According to r²SCAN and HSE06, tetragonal Sr2GdRuO6 (I4/m) (remark: has imaginary modes) has a clamped-ion dielectric permittivity ε(∞) of 4.93, a refractive index n of 2.22, an optical birefringence of 0.013, a sub-bandgap reflectance of 0.144, an electronic part of the polarisability (αel) of 18.9 Å³ per formula unit and a maximum polar LO phonon wavenumber of 754 cm⁻¹.

According to r²SCANh, Cs12Li5AuTa6O24 (Cm) has a clamped-ion dielectric permittivity ε(∞) of 2.81, a lowest zone-center optical phonon frequency of -39 cm⁻¹ and a highest zone-centre phonon wavenumber with the longitudinal-optical (LO) correction of 897 cm⁻¹.

At the HSE level, trigonal InGaSiF6 (P3m1) shows a clamped-ion dielectric permittivity ε(∞) of 2.75, a refractive index n of 1.66, an optical birefringence of 0.035, a sub-bandgap reflectance of 0.062 and an electronic part of the polarisability (αel) of 12.2 Å³ per formula unit.

At the HSE level, H-type La2Si2O7 shows a clamped-ion dielectric permittivity ε(∞) of 3.24, a refractive index n of 1.80, an optical birefringence of 0.032, a sub-bandgap reflectance of 0.082 and an electronic part of the polarisability (αel) of 15.2 Å³ per formula unit. In the lab, La2Si2O7 (phase not stated) shows a refractive index of 1.762 (at 589 nm, greatest principal value).

According to r²SCAN and r²SCAN+rVV10, monoclinic SeS2 (C2) has a clamped-ion dielectric permittivity ε(∞) of 5.95, an ε0 − ε∞ of 0.10, a refractive index n of 2.44, an optical birefringence of 1.060, a sub-bandgap reflectance of 0.175 and an electronic part of the polarisability (αel) of 12.0 Å³ per formula unit.

According to PBEsol+U, triclinic SrV3(BO3)4 (P1) has a clamped-ion dielectric permittivity ε(∞) of 8.09, an ε0 − ε∞ of 9.79, a refractive index n of 2.84, an optical birefringence of 0.840, a sub-bandgap reflectance of 0.230 and an electronic part of the polarisability (αel) of 33.8 Å³ per formula unit.

According to HSE, trigonal BaCrAsO6 (P312) has a clamped-ion dielectric permittivity ε(∞) of 4.27, a refractive index n of 2.07, an optical birefringence of 0.332, a sub-bandgap reflectance of 0.121 and an electronic part of the polarisability (αel) of 15.2 Å³ per formula unit.

According to HSE, chalcopyrite ZnGeP2 (r²SCAN-relaxed geometry) (remark: on the structure from r²SCAN) has a clamped-ion dielectric permittivity ε(∞) of 9.67. Experimentally, it has an electronic permittivity of 10.07 (chalcopyrite).

According to HSE, triclinic Gd3Lu5O12 (P1) has a clamped-ion dielectric permittivity ε(∞) of 3.68, a refractive index n of 1.92, an optical birefringence of 0.001, a sub-bandgap reflectance of 0.099 and an electronic part of the polarisability (αel) of 32.8 Å³ per formula unit.

At the r²SCAN+U and HSE06 level, monoclinic SrLaFeSnO6 (Pc) shows a clamped-ion dielectric permittivity ε(∞) of 4.45, an ε0 − ε∞ of 18.6, a refractive index n of 2.11, an optical birefringence of 0.017, a sub-bandgap reflectance of 0.127 and an electronic part of the polarisability (αel) of 16.4 Å³ per formula unit.

According to HSE, monoclinic LaBiO2S (P21/m) has a clamped-ion dielectric permittivity ε(∞) of 5.61, a refractive index n of 2.37, an optical birefringence of 0.115, a sub-bandgap reflectance of 0.165 and an electronic part of the polarisability (αel) of 14.7 Å³ per formula unit.

At the r²SCAN level, full-Heusler Fe2TiSi shows a clamped-ion dielectric permittivity ε(∞) of 25.5, an ε0 − ε∞ of 23.7, a refractive index n of 5.05, an optical birefringence of 0.000, a sub-bandgap reflectance of 0.448 and an electronic part of the polarisability (αel) of 9.56 Å³ per formula unit.

At the HSE level, triclinic LiC5H3O2N4·2H2O (P1) shows a clamped-ion dielectric permittivity ε(∞) of 2.69, a refractive index n of 1.64, an optical birefringence of 0.353, a sub-bandgap reflectance of 0.059 and an electronic part of the polarisability (αel) of 16.1 Å³ per formula unit.

At the r²SCAN and r²SCAN+rVV10 level, γ-Sr2GeSe4 shows a clamped-ion dielectric permittivity ε(∞) of 5.53, an ε0 − ε∞ of 5.49, a refractive index n of 2.35, an optical birefringence of 0.080, a sub-bandgap reflectance of 0.163 and an electronic part of the polarisability (αel) of 28.9 Å³ per formula unit.

According to HSE, BaSrMgP2 (Cmc21) has a clamped-ion dielectric permittivity ε(∞) of 7.03, a refractive index n of 2.65, an optical birefringence of 0.022, a sub-bandgap reflectance of 0.205 and an electronic part of the polarisability (αel) of 22.5 Å³ per formula unit.

At the HSE level, triclinic Co2P2O7 (P-1) shows a clamped-ion dielectric permittivity ε(∞) of 3.06, a refractive index n of 1.75, an optical birefringence of 0.024, a sub-bandgap reflectance of 0.074 and an electronic part of the polarisability (αel) of 11.6 Å³ per formula unit.

At the r²SCAN level, ScGa3N4 (Cm) shows a clamped-ion dielectric permittivity ε(∞) of 5.77, an ε0 − ε∞ of 5.23, a refractive index n of 2.40, an optical birefringence of 0.032, a sub-bandgap reflectance of 0.170 and an electronic part of the polarisability (αel) of 14.2 Å³ per formula unit.

According to r²SCAN and PBEsol+U, wurtzite-stannite Cu2MnGeS4 has a clamped-ion dielectric permittivity ε(∞) of 8.56, an ε0 − ε∞ of 1.93, a refractive index n of 2.93, an optical birefringence of 0.162, a sub-bandgap reflectance of 0.241 and an electronic part of the polarisability (αel) of 26.0 Å³ per formula unit.

At the r²SCAN and PBEsol+U level, tetragonal Ca2CuFeO3S (P4/nmm) shows a clamped-ion dielectric permittivity ε(∞) of 6.62, an ε0 − ε∞ of 41.0, a refractive index n of 2.57, an optical birefringence of 0.205, a sub-bandgap reflectance of 0.194 and an electronic part of the polarisability (αel) of 16.8 Å³ per formula unit.

At the HSE level, C10H12O14Y2 (P-1) shows a clamped-ion dielectric permittivity ε(∞) of 2.59, a refractive index n of 1.61, an optical birefringence of 0.083, a sub-bandgap reflectance of 0.054 and an electronic part of the polarisability (αel) of 29.9 Å³ per formula unit.

According to r²SCAN, trigonal Y6ZnSi2S14 (P3) has a clamped-ion dielectric permittivity ε(∞) of 6.60, an ε0 − ε∞ of 11.0, a refractive index n of 2.57, an optical birefringence of 0.008, a sub-bandgap reflectance of 0.193 and an electronic part of the polarisability (αel) of 74.1 Å³ per formula unit.

At the r²SCAN and HSE06 level, Y2Ag5F12 (C2/m) (remark: has imaginary modes) shows a clamped-ion dielectric permittivity ε(∞) of 3.01, a refractive index n of 1.73, an optical birefringence of 0.307, a sub-bandgap reflectance of 0.072, an electronic part of the polarisability (αel) of 28.6 Å³ per formula unit and a maximum polar LO phonon wavenumber of 523 cm⁻¹.

According to HSE, NaScGe2O6 (C2/c) has a clamped-ion dielectric permittivity ε(∞) of 3.10, a refractive index n of 1.76, an optical birefringence of 0.026, a sub-bandgap reflectance of 0.076 and an electronic part of the polarisability (αel) of 12.2 Å³ per formula unit.

According to HSE, CaTiRuO6 (P-3) has a clamped-ion dielectric permittivity ε(∞) of 7.30, a refractive index n of 2.70, an optical birefringence of 0.995, a sub-bandgap reflectance of 0.211 and an electronic part of the polarisability (αel) of 18.2 Å³ per formula unit.